Computed values

Within r2SCAN with HSE06 band edges, AuGa on amorphous SiO2 (remark: a learned potential made the glass; doubtful) is found to have a hole injection barrier of 4.889 eV.